Compound & Space group & Case & Method & Remark & Result \\
\hline
tetragonal cadmium zinc telluride CdZnTe2 & P-4m2 & electron carriers & HSE06 + spin-orbit coupling & - & (PF/τ)_max (900 K, abs(S) ≥ 100 μV/K) 6.5 ×10¹⁰ W/(m K² s) \\
orthorhombic SrInI2Br & Cmcm & - & r2SCAN+rVV10 & - & atomic volume 39.3 A^3/atom \\
wurtzite cadmium telluride & - & Sb substitutional on Te & r2SCAN+rVV10, against HSE06's band edges & - & acceptor ionisation energy (EA − EV) 0.49 eV; depth ΔE of the deepest defect level from the closer of Ec and Ev 0.49 eV \\
amorphous silicon aluminum germanium oxide (Si0.61Al0.3Ge0.09O1.85) & - & - & r2SCAN+rVV10 & a learned potential made the glass; this method failed its lab check; its conductivities tend to be low & diffuson thermal conductivity (Allen-Feldman) at 300 K 0.879 W m⁻¹ K⁻¹; Dth at 300 K 0.485 mm²/s \\
hexagonal intermetallic Zr5ZnSn3(11-22) & P6_3/mcm & - & DFT (r2SCAN) & - & surface energy per unit area 1.61 J/m² \\
MnSn(BO3)2 & R-3 & - & r2SCAN+U & - & heat of formation -2.38 eV atom⁻¹ \\
monoclinic copper scandium telluride Cu2ScTe3 & C2/m & - & r2SCAN+rVV10 & - & compression modulus 44 GPa \\
W2O3(PO4)2 & Pnma & interstitial Li & r2SCAN with HSE06 band edges & further charges may be stable & zero-phonon energy for hole capture at a centre of charge 0 3.15 eV; reorganisation energy λ for hole capture by a centre of charge 0 0.67 eV; mean phonon energy Eph for capture of a hole by the 0 charge state 112 meV; Huang–Rhys factor (lower bound) for hole capture in the 0 charge state 6.0; classical activation energy for non-radiative capture of a hole by the defect with charge 0 2.29 eV; luminescence band maximum for radiative capture of a hole by the defect with charge 0 2.48 eV \\
CsCl-type strontium sulfide & - & - & r2SCAN + spin-orbit coupling & - & magnitude of the valence-band spin splitting 0.00 meV; spin-splitting parameter α of the valence band 0.00 eV Å; conduction-band spin splitting 0.00 meV; spin-splitting parameter α of the conduction band 0.00 eV Å \\
tetragonal hafnium titanium platinum nitride HfTi2PtN & P4/mmm & - & DFT (r2SCAN) & - & mean Hf Bader volume 12.6 Å³; mean Ti Bader volume 10.0 Å³; mean Pt Bader volume 29.3 Å³; mean N Bader volume 11.0 Å³ \\
rhombohedral titanium gallium nitride Ti2GaN & R-3m & - & DFT (r2SCAN) & without LO-TO splitting & highest optical phonon frequency at Γ 597 1/cm \\
rhombohedral lithium bismuth tantalum sulfide LiBi2TaS6 & R3 & - & DFT (r2SCAN) & - & heat of formation -0.80 eV atom⁻¹ \\
monoclinic rubidium neptunium bromide Rb3NpBr6 & P2_1/c & - & r2SCAN+U & - & energy above hull (E_hull) 19 meV/atom; volumetric mass density 3.94 g cm⁻³ \\
monoclinic rubidium gold oxide Rb6Au2O & P2_1/c & - & DFT (r2SCAN) & - & net spin magnetisation including spin-orbit coupling 0.48 μB per formula unit \\
monoclinic Mn3O(PO4)3 & P2_1/m & - & r2SCAN+U & - & magnetic moment 0.53 μB/atom \\
monoclinic sodium cadmium palladium fluoride Na2CdPdF6 & P2_1/c & - & DFT (r2SCAN) & - & m*h (22° off [101]) 8.7 m₀; effective mass of holes in the b direction 31 m₀ \\
monoclinic gold chromium sulfide AuCrS4 & P2/m & - & DFT (r2SCAN) & - & square root of the a-axis mean-square displacement of S at 298 K 0.089 Å; u_rms(S) along b at 298 K 0.078 Å; r.m.s. amplitude of thermal vibration of S along the c-axis at T = 298 K 0.089 Å \\
In3GaP4 & P-43m & electrons & r2SCAN + spin-orbit coupling & - & thermopower S with 1e+18 carriers/cm³ at 900 K -398 μV/K; thermopower S with 1e+19 carriers/cm³ at 900 K -225 μV/K; thermopower S with 1e+20 carriers/cm³ at 900 K -116 μV/K \\
monoclinic zirconium aluminum silicide Zr2Al5Si & P2_1/m & - & DFT (r2SCAN) & - & ρph(300 K) along the best-conducting direction (r2SCAN, SOC-corrected where applicable) 12.61 micro-ohm cm \\
tetragonal sodium chromium oxide Na3CrO4 & I-42m & - & SevenNet-0 (machine-learned potential) & - & compression modulus 37 GPa \\
ScMgPtAg & F-43m & - & DFT (r2SCAN) & - & average partial charge on scandium by Bader partitioning 1.64 e; average partial charge on magnesium by Bader partitioning 1.58 e; average partial charge on platinum by Bader partitioning -2.21 e; average partial charge on silver by Bader partitioning -1.01 e \\
rhombohedral Ga3AlBSb5 & R3m & - & DFT-PBEsol & - & heat of formation 0.08 eV atom⁻¹ \\
orthorhombic zirconium pyrophosphate & Pnnm & gap: HSE06, wavelength: 589, thickness: 500 & DFT (r2SCAN) & - & computed Kane energy at the minimum direct band gap 0.00 eV \\
C11H11N9O3 & P-1 & - & r2SCAN+rVV10 & - & minimum H–N interatomic distance 1.01 Å; minimum C–H interatomic distance 1.08 Å; minimum C–O interatomic distance 1.21 Å; closest N–N contact distance 1.27 Å; minimum C–N interatomic distance 1.32 Å \\
3R-LaCuO2 & - & Co substitutional on Cu & DD-RSH-CAM & - & donor level (+/0) above Ev 2.42 eV; donor level (+/0) below Ec 2.35 eV; transition level (0/2-) above Ev 4.50 eV; transition level (0/2-) below Ec 0.27 eV; triple acceptor level (2-/3-) above Ev 4.69 eV; triple acceptor level (2-/3-) below Ec 0.07 eV \\
TbIrGe2 & Immm & - & DFT (r2SCAN) & - & worst-axis resistivity scaling figure of merit ρ0 × λ 53.1 ×10⁻¹⁶ Ω m² \\
rhombohedral zinc aluminum sulfide Zn3Al2S6 & R3 & - & DFT (r2SCAN) & - & spontaneous polarization 62.6 μC cm⁻²; switching energy barrier ΔE (upper limit) 118 meV/atom; potential-well depth of the polar phase (upper limit) 118 meV/atom; upper bound on the theoretical polarization switching field 38.8 MV/cm; energy of the nonpolar reference structure relative to the polar phase 118 meV/atom \\
triclinic C12H10Eu2O16 & P-1 & - & r2SCAN+rVV10 shifted to the HSE06 gap & - & direct absorption edge (α = 1 μm⁻¹) 2.78 eV; computed E_onset − Eg 0.03 eV; direct absorption edge (α = 10 μm⁻¹) 2.95 eV; α_direct at λ = 589 nm 0.00 per μm; η_max of an ideal 0.5 μm thick solar cell (direct transitions only) 7.1 % \\
trigonal intermetallic Au3Sn2 & P-3m1 & - & DFT (r2SCAN) & - & average partial charge on gold by Bader partitioning -0.53 e; average partial charge on tin by Bader partitioning 0.79 e \\
a-ZrO1.45N0.36 on a 4H-SiC substrate & - & - & r2SCAN with hybrid band edges & a learned potential made the glass; this method failed a lab check: barrier for electrons & conduction-band offset ΔEc (ZrO1.45N0.36 minus 4H-SiC) -0.127 eV \\
rhombohedral barium calcium magnesium fluoride Ba2CaMg3F12 & R-3m & - & DFT (r2SCAN) & - & energy above hull (E_hull) 88 meV/atom; E_coh 5.16 eV atom⁻¹; volumetric mass density 4.11 g cm⁻³ \\
RhTeBr & P3m1 & - & r2SCAN+rVV10 shifted to the HSE06 gap & - & n(E ⊥ c) at 589 nm 4.51; nc(589 nm) 4.19 \\